Y4Te5Se3 [Fmm2, No. 42]; optPBE-vdW; cell volume 1313 Å³; number of formula units Z 4